HSE predicts that CdC10N2H8Br2 [Cmmm] has a calculated layer band gap of 2.35 eV.

HSE predicts that AmFI [P4/nmm] has a calculated layer band gap of 2.83 eV.

HSE predicts that H2O6P2Th [P-3m1] has a calculated layer band gap of 7.15 eV.

r²SCAN+rVV10 gives nickel palladium telluride (NiPdTe2) [Immm] a calculated layer band gap of 0.00 eV.

HSE predicts that C22H24Er2O16 [P-1] (remark: 4f levels left out) has a calculated layer band gap of 5.08 eV.

HSE gives GaS3Sb [Pnma] a calculated layer band gap of 2.60 eV.